| Crystal | Symmetry | Case | Method | Remark | Result | experiment |
|---|---|---|---|---|---|---|
| ilmenite-type nickel titanate | - | - | MS1 | not the ground state | largest spin moment on one atom 1.668 μB | ordered moment 2.3 μB (for Ni, neutron diffraction) |
| KEu(NH₂)₃ | P2₁/c, no. 14 | - | DFT-r2SCAN | - | site moments (Eu) 6.68 μB | - |
| ordered zinc-blende SiGe | - | Laᵢ diffusion, triply positive | DFT-r2SCAN | In r2SCAN, at the highest saddle, a mostly empty level lies below the host's valence edge, so the defect may not quite hold this charge there; At the highest saddle the closed shell isn't the lowest electronic state | migration barrier (in all three dimensions) 1.17 eV | - |
| apatite-type strontium fluorovanadate | - | oxygen-on-fluorine antisite defect, at the allowed chemical potentials that minimize its formation energy | r²SCAN with HSE06 band edges | - | formation energy with Fermi level in mid gap 0.71 eV | - |
| Sr₂UPuO₆ (strontium uranium plutonium oxide) | P2₁/c, no. 14 | - | r²SCAN+U | - | nearest neighbours (U–O) 2.15 Å; nearest neighbours (Pu–O) 2.33 Å; nearest neighbours (Sr–O) 2.50 Å | - |
| Na₂Mg₂PSb | P4mm, no. 99 | - | DFT-PBEsol | - | bulk modulus 33 GPa | - |
| La-Au-Ga compound LaAuGa₆ | P4/mmm, no. 123 | +3% equibiaxial strain in (001), other strain components zero | DFT-PBEsol | - | computed band gap 0.0 eV | - |
| CsCl-type PdIn | - | -0.8% axial strain in the [110] direction | DFT-PBEsol | - | lowest optical phonon at the zone centre (negative if imaginary) 141.8 cm⁻¹ | - |
| Mn₂PdTe₄ (manganese palladium telluride) | Fd-3m, no. 227 | - | r²SCAN+rVV10 | - | magnetisation 0.42 T; spin polarisation at Fermi level 51 % | - |
| Ca3Au9Al2 | Immm | - | DFT-r2SCAN | - | unscreened plasma energy of free electrons 4.93 eV; least unscreened plasma energy over polarisations 4.28 eV; plasmonic quality −ε1/ε2 at 633 nm 0.83; sunlight absorbed by an opaque piece 29 %; daylight through a 10 nm film 32 %; width of hyperbolic range 0.00 eV | - |
| BeIn₂S₄ (beryllium indium sulfide) | I-42m, no. 121 | T = 300 K | DFT-r2SCAN | - | median free path (heat carriers) 210 nm; median speed (heat carriers) 2.6 km/s; median lifetime (heat carriers) 71 ps | - |
| KNi₂Se₃ (potassium nickel selenide) | R-3m, no. 166 | - | DFT-r2SCAN | - | energy above hull 4 meV/atom; cohesive energy 3.59 eV/atom; density 4.74 g/cm³ | - |